Simulation summary

* LiMgCrF6 (space group P-31c): r2SCAN+U ab-plane hole mass 27 m0, m*h,∥c 17 m0
* C13H8ClNO3 (space group P-1): r2SCAN+rVV10 mh* (9° from a) 4.9 m0, effective mass of holes at an angle of 12° to [1−11] 18 m0
* Bi2WO6 (space group Pca21): r2SCAN b-axis hole mass mh,b 2.5 m0, m*h,∥c 6.7 m0, effective mass of holes in the a direction 6.8 m0
* CsSrMnS4 (space group P2_1/m): r2SCAN+rVV10 effective mass of holes in the a direction 0.82 m0, b-axis hole mass mh,b 1.3 m0, mh* (⊥ ab plane) 8.8 m0
* CeIn2GaI6 (space group R3): r2SCAN+U ab-plane hole mass 0.87 m0, m*h,∥c 3.4 m0
* SiICl2 (space group C2/m): r2SCAN+rVV10 effective mass of holes at an angle of 2° to [101] 0.70 m0, effective mass of holes at an angle of 9° to [10−1] 1.9 m0
* C12H14O5S (space group P-1): r2SCAN+rVV10 mh* (3° from b) 5.0 m0, hole effective mass at 19° from the normal to the ab plane 5.5 m0
* C12H14BiBr5N2 (space group P21/c): r2SCAN+rVV10 effective mass of holes in the a direction 0.42 m0, b-axis hole mass mh,b 3.5 m0, mh* (⊥ ab plane) 9.3 m0
* Rb2MoSe2S (space group C2/m): r2SCAN+rVV10 b-axis hole mass mh,b 1.9 m0, valence-band hole effective mass at an angle of 3° to the reciprocal axis a* 3.8 m0, hole effective mass at 3° from the c axis 4.8 m0
* K3TaPo3Se (space group R3m): r2SCAN+rVV10 ab-plane hole mass 0.45 m0, m*h,∥c 1.5 m0
* Rb3NdTb2Se6 (space group C2/m): r2SCAN+rVV10 effective mass of holes in the a direction 0.54 m0, b-axis hole mass mh,b 0.54 m0, mh* (⊥ ab plane) 3.3 m0
* stannous pyrophosphate (space group C2/c): r2SCAN+rVV10 mh* (5° from a) 0.55 m0, b-axis hole mass mh,b 0.61 m0, hole effective mass at 5° from the normal to the ab plane 1.8 m0
* Rb3TlW2S8 (space group P-3m1): r2SCAN+rVV10 ab-plane hole mass 0.98 m0, m*h,∥c 3.9 m0
* AgBiNiF6 (space group P-31c): r2SCAN+U m*h,∥c 22 m0
* (H5O2)(BF4) (space group P2_1/c): r2SCAN+rVV10 m*h,∥c 11 m0, b-axis hole mass mh,b 12 m0
* Pb(SeO3)2 (space group P2_1/c): r2SCAN valence-band hole effective mass at an angle of 6° to the reciprocal axis a* 2.3 m0, b-axis hole mass mh,b 2.4 m0, hole effective mass at 6° from the c axis 4.5 m0